copper indium antimonide (Cu$_4$InSb) [#216] / r2SCAN meta-GGA / cell volume V: 368.8 Å³ / number of formula units Z: 4
silver manganese sulfide (AgMnS$_2$) [#8] / r2SCAN meta-GGA / cell volume V (8 atoms): 149.6 Å³